ZnRu2Y2 (Immm), applied [010]–[100] shear of +2.4% by DFT-HSE06 → lowest zone-center optical phonon frequency (negative if imaginary) 109.8 cm-1
GeAs2STe3 (R3m), lattice fixed to that of GeSb2STe3 by rVV10 → lowest zone-center optical phonon frequency (negative if imaginary) -80.69 cm-1
Ga2CaBa (Cmcm) by DFT-r2SCAN → magnitude of the Ca quadrupole coupling constant 0.768 MHz, highest ν_NQR(Ca) 0.163 MHz, EFG V_zz (Ga) 2.66 ×10²¹ V/m², η_Q(Ga) 0.09, magnitude of the Ga quadrupole coupling constant 11.0 MHz, highest ν_NQR(Ga) 5.50 MHz
CaGa3B4O12 (R32) by DFT-r2SCAN → magnetization M 0.05 μB/atom
TaAgS3 (021) (Cmcm), terminated by a half layer of Ag over S by DFT-r2SCAN → out-of-plane displacement of outer silver atoms (positive away from the slab centre) -1.27 Å
C7H13N3O3 (P-1) by r²SCAN+rVV10 → electron occupation of the 2p subshell per nitrogen atom 3.6, centre of gravity of the occupied N 2p states with respect to the top of the valence band -4.76 eV
Hf2TaW3 (P63/mmc) by DFT-r2SCAN → atomic volume 18.6 A^3/atom
AlMnF5 (Cmcm), neutral vacancy on the Al sublattice, Al-rich by r²SCAN+U → total moment difference (final − initial) 1 μB
PbNaF3 (R3c) by DFT-HSE06 → theoretical band gap E_g 5.74 eV
In3Sc5Ca (P6_3/mcm) by DFT-r2SCAN → compression modulus 62 GPa
CoFeZr (211) (Imma) by DFT-r2SCAN → work function 3.97 eV
kuznetsovite (Hg3AsO4Cl) by DFT-r2SCAN → EFG V_zz (As) -5.06 ×10²¹ V/m², η_Q(As) 0.00, magnitude of the As quadrupole coupling constant 38.1 MHz, highest ν_NQR(As) 19.0 MHz, EFG V_zz (Cl) -2.22 ×10²¹ V/m², η_Q(Cl) 0.00